{"compound": "Ca6Pt2O", "space_group": "P21/c, monoclinic", "method": "DFT-r2SCAN", "mean Bader charge (Ca) [e]": 1.26, "mean Bader charge (Pt) [e]": -3.00, "mean Bader charge (O) [e]": -1.58}
{"compound": "Ca2GaRhO6", "space_group": "P21/c, monoclinic", "method": "DFT-r2SCAN", "mean Bader charge (Ca) [e]": 1.60, "mean Bader charge (Ga) [e]": 2.02, "mean Bader charge (Rh) [e]": 1.79, "mean Bader charge (O) [e]": -1.17}